Calculations on the (401) surface of CoRhO2(OH)2 [Cm] (no spin) with r2SCAN+rVV10 yield a γ_surf of 1.14 J/m^2.
With rSCAN, we obtain for a two-dimensional crystal of CrPI (bilayer, 180° twist, P on top of Cr) a DOS within ~0.2 eV of EF of 0.473 states/eV per atom, a spin polarization near EF of 99.95 % and a highest spin magnetic moment among all atomic sites of 2.623 Bohr magnetons.